{"formula": "Hg8STe7", "sg": "Pmmm", "xc": "DFT (PBEsol)", "cell volume V [Å³]": 421.8, "number of formula units Z": 1}